Calculated properties

HSE06 predicts that Ca on Zr's site next to a vacancy of O in monoclinic ZrO2 (space group P21/c) has a metastable (+/0) defect level above the top of the valence band of 0.59 eV and a metastable (+/0) defect level below the bottom of the conduction band of 4.62 eV.

r²SCAN predicts that a V$_{\mathrm{La}}$-Al$_{\mathrm{La}}$ pair in hexagonal lanthana (space group P$\bar{3}$m1, No. 164) (remark: the host may rearrange around Al_La–v_La(-1); Al_La–v_La can rearrange into a lower defect) has a metastable (−/2−) defect level above the top of the valence band of 0.96 eV.